Calculated properties

r2SCAN+rVV10 run on pyrochlore Bi2Ru2O7(111) on top of hexagonal BN(0001) (remark: this method failed a lab check: work of separation) finished: work of separation = 0.454 J/m²
r2SCAN+rVV10 run on monoclinic TaSb2(20-1) on top of cubic CdSe(110) (remark: this method failed a lab check: work of separation) finished: work of separation = 0.452 J/m²
r2SCAN+rVV10 run on F-43m SiC(110) on P-43n Ag3PO4(110) finished: work of separation = 2.46 J/m², shortest distance across = 1.70 Å, interface dipole = 1.07 eV
r2SCAN+rVV10 run on tetragonal AlInP2(100) [zincblende (110)] on top of L-Mg2NF(001) finished: work of separation = 0.731 J/m², shortest distance across = 1.92 Å, interface dipole = 2.28 eV
r2SCAN+rVV10 run on cubic PbTiO3(100) on top of cubic PbS(100) finished: work of separation = 0.64 J/m², shortest distance across = 2.39 Å, interface dipole = 0.49 eV
r2SCAN+rVV10 run on rhombohedral NaLuS2(0001) on top of rhombohedral RbDyO2(10-14) finished: work of separation = 0.705 J/m², shortest distance across = 2.17 Å, interface dipole = -0.638 eV
r2SCAN+rVV10 run on MAX-phase Zr2InN(0001) on top of bcc Ra(110) finished: work of separation = 1.55 J/m², shortest distance across = 3.36 Å, contact potential = 2.25 eV
r2SCAN+rVV10 run on Ga(010) deposited on TaSi2(11−21) (C40 type) finished: work of separation = 2.17 J/m², work of adhesion (at most twice the metal's surface energy) = 2.17 J/m², spacing = 1.86 Å
r2SCAN+rVV10 run on cubic Pd3Sn(100) on top of cubic TiN(100) finished: work of separation = 2.25 J/m², shortest distance across = 2.21 Å, contact potential = 2.19 eV
r2SCAN+rVV10 run on Co(0001) deposited on RuB2(110) (ruthenium diboride type) (remark: this method failed its lab check) finished: work of separation = 4.23 J/m², work of adhesion (at most twice the metal's surface energy) = 4.23 J/m², contact angle = 49 degrees
r2SCAN+rVV10 run on monoclinic As2Se3(010) on top of γ-Sr2GeSe4(100) finished: work of separation = 0.42 J/m², shortest distance across = 3.13 Å, interface dipole = 0.37 eV
r2SCAN+rVV10 run on P-421c Pd4Se(001) on Fd-3m HfW2(100) finished: work of separation = 5.69 J/m², shortest distance across = 2.61 Å, contact potential = 0.869 eV
r2SCAN+rVV10 run on hexagonal Hf(10-11) on top of orthorhombic PtGe(001) finished: work of separation = 3.92 J/m², shortest distance across = 2.61 Å, contact potential = -0.772 eV
r2SCAN+rVV10 run on Cc Cu2SiS3(010) on Fm-3m UN2(110) finished: work of separation = 2.10 J/m², shortest distance across = 1.74 Å, interface dipole = 1.92 eV
r2SCAN+rVV10 run on AuCu3-type TmIn3(111) on top of fcc Pd(111) finished: work of separation = 3.46 J/m², shortest distance across = 2.48 Å, contact potential = -1.20 eV
r2SCAN+rVV10 run on Ag(001) deposited on LiYF4(112) (scheelite type) (remark: this method failed a lab check: a work of adhesion's change between two substrates) finished: work of separation = 0.41 J/m², work of adhesion (at most twice the metal's surface energy) = 0.41 J/m², contact angle = 133 degrees
r2SCAN+rVV10 run on bilayer NiPSe3 (remark: this method failed a lab check: work of separation) finished: work of separation = 0.274 J/m²
r2SCAN+rVV10 run on CsCl-type NdCd(110) on top of orthorhombic InGaN2(100) [wurtzite (11-20)] (remark: this method failed a lab check: work of separation) finished: work of separation = 2.58 J/m²
r2SCAN+rVV10 run on hexagonal Ru(10-10) on top of tetragonal PdHg(110) finished: work of separation = 3.00 J/m², shortest distance across = 2.50 Å, contact potential = 0.385 eV
r2SCAN+rVV10 run on Fm-3m Pd(110) on Pm-3m ThTe(110) finished: work of separation = 4.24 J/m², shortest distance across = 2.68 Å, contact potential = 2.27 eV
r2SCAN+rVV10 run on cubic NaCl(100) on top of orthorhombic AlInN2(100) [wurtzite (11-20)] finished: work of separation = 1.12 J/m², shortest distance across = 2.29 Å, interface dipole = -2.40 eV
r2SCAN+rVV10 run on cubic Ir(100) on top of rock-salt NiO(100) (remark: this method failed a lab check: work of separation) finished: work of separation = 1.98 J/m²
r2SCAN+rVV10 run on tetragonal AgYTe2(001) on top of orthorhombic Ba2ZnBi2(010) finished: work of separation = 0.68 J/m², shortest distance across = 3.27 Å, interface dipole = 1.10 eV
r2SCAN+rVV10 run on bcc Ta(100) on top of cubic CdF2(111), fit 3 (remark: this method failed a lab check: work of separation) finished: work of separation = 2.15 J/m²